Computed values

## hexagonal lanthanum oxide (P3̄m1, No. 164), oxygen vacancy (VO)
r2SCAN meta-GGA results
double donor level (+2/+1) above Ev: 2.99 eV
donor level (+1/0) above Ev: 3.49 eV
transition level (0/-2) above Ev: 4.17 eV

## wurtzite gallium nitride, substitutional zinc impurity at the gallium site adjacent to a substitutional carbon impurity at the nitrogen site (ZnGa–CN)
HSE06 hybrid DFT results
transition level (+4/-1) above Ev: 0.79 eV
transition level (+4/-1) below Ec: 2.40 eV
double acceptor level (-1/-2) above Ev: 2.10 eV
double acceptor level (-1/-2) below Ec: 1.09 eV